DFT results

trigonal AuNiSn2 [P-3m1] was studied in PBE+rVV10L (remark: doubtful: it includes the strain energy of another functional's geometry), where its ΔH_f equals -0.3 eV per atom.
orthorhombic InI2 [Pnna] was studied in r2SCAN+rVV10, where its ΔH_f equals -0.6 eV per atom.
Within r2SCAN, for the best-conducting or the mean polarisation, tetragonal CaNiAs [I41md] (remark: above a zero of ε1 at 1.08 eV that is too damped to count) is found to have a lowest plasmon excitation energy (polarization-averaged or polarized along the best-conducting direction) of 14.97 eV.
tetragonal NaAgC2 [P4/mmm] was studied in r2SCAN, where its cell volume per atom equals 18 Å^3/atom.
trigonal GaAl [P-3m1] was studied in r2SCAN, where its D_calc equals 4.75 g/cm³ and its density of states at the Fermi level equals 0.342 per eV per atom.
monoclinic NaRa3SbO6 [C2/c] was studied in r2SCAN, where its computed E_g (direct) equals 2.40 eV.
Ti5Mn2N2 [I4/mmm] was studied in r2SCAN, where its ΔH_f equals -1.0 eV per atom.
Within rev-vdW-DF2+U, tetragonal Ba2FeTaO6 [P4/mmm] ((001) biaxial strain, ε = -1%) (remark: not the ground state) is found to have a maximum spin magnetic moment on a single atom of 4.280 μB.
Within r2SCAN+rVV10, tetragonal HgZnSiTe4 [I-4] is found to have a net magnetic moment μ of 0.0 μB/atom.
Within PBEsol, TiSiC2 [P3m1] (+2% uniaxial strain along [0001]) is found to have a mean lateral strain ε_lat of -0.559 %.
Ga2SeS2 [Imm2] was studied in PBE, where its computed E_g (direct) equals 0.67 eV.
monoclinic Ac2NiVO6 [C2/m] was studied in r2SCAN+U, where its cell volume per atom equals 12 Å^3/atom.
L12 Ni3Si was studied in PBEsol, where its ΔH_f equals -0.5 eV per atom. In the lab, Ni3Si (Pm-3m) shows a formation enthalpy of -35.5 kcal/mol, or -0.385 eV/atom (β', cubic).
Within PBEsol on HSE06 bands + spin-orbit coupling, B3 AlP ((001) biaxial strain, ε = +1.2%) is found to have a directionally averaged electron mobility at 300 K of 613.7 cm² V⁻¹ s⁻¹, a mean μ_e in the strained plane at 300 K of 772.4 cm² V⁻¹ s⁻¹, a μ_e at 300 K (⊥ strained plane) of 296.2 cm² V⁻¹ s⁻¹, a directionally averaged hole mobility at 300 K of 172.3 cm² V⁻¹ s⁻¹, a mean in-plane hole mobility at 300 K (plane of strain) of 157.9 cm² V⁻¹ s⁻¹ and a mobility of holes along the normal to the strained plane at T = 300 K of 201.2 cm² V⁻¹ s⁻¹. In the lab, unstrained AlP (zincblende, F-43m) shows an electron mobility of 80 cm²/(V s) (300 K, high-purity).
Within PBEsol, Hf3Re [Immm] (wavelength: 800, thickness: 10) is found to have a lowest principal plasma energy of 4.24 eV, a reflectivity at 800 nm of 56 %, a plasmonic FOM (−Re ε/Im ε) at 800 nm of 0.00, a L* of 76, an a* value of -1 and a CIE b* of -2.
Within r2SCAN+rVV10, ThNTe [I4/mmm] is found to have a D_calc of 8.34 g/cm³ and a crystal binding energy relative to isolated atoms of 6.29 eV per atom.
hexagonal Ta2MoN3 [P-6] was studied in MACE-MPA-0 (machine-learned potential), where its bulk modulus equals 291 GPa.
Within r2SCAN, quasi-harmonic to first order, La3Te4Br [Pnma] is found to have a direction-averaged linear expansion coefficient α_L(300 K) computed with the r2SCAN functional of 4.0 ×10⁻⁶ K⁻¹, a mode-averaged Grüneisen parameter at 300 K calculated with the r²SCAN functional of 0.22, a r2SCAN thermal pressure coefficient at 300 K of 0.25 MPa/K, a r2SCAN lattice thermal expansion coefficient (1/a)(da/dT) at 300 K of -23.7 ×10⁻⁶ K⁻¹, a r2SCAN lattice thermal expansion coefficient (1/b)(db/dT) at 300 K of 20.0 ×10⁻⁶ K⁻¹ and a r²SCAN linear thermal expansion coefficient α_c at 300 K of 15.7 ×10⁻⁶ K⁻¹.
Ga substituting for Si (3-fold site) in Si2CGe [P63mc] (6.25% Ga) was studied in LDA, where its mean density of states in a window of roughly ±0.4 eV centred on E_F equals 0.139 states/eV per atom.
rhombohedral LuBO3 [R3] was studied in r2SCAN, of the electrons alone, at long wavelengths, where its refractive index n equals 1.760 and its birefringence Δn equals 0.017.
Within PBEsol, cubic Mg2RhSn [F-43m] is found to have a net magnetic moment μ of 0.0 μB/atom.
Within HSE06, rhombohedral MgCdZn2S4 (11-20) [R3m] (9.8 Å thick layer) is found to have a computed min. direct gap of 3.435 eV.
tetragonal Li2BaPt2 [I4/mmm] was studied in r2SCAN, where its ΔH_f equals -0.6 eV per atom.
The (111) surface of B2 YRh [Pm-3m] was studied in PBE, where its electron work function equals 3.3 eV.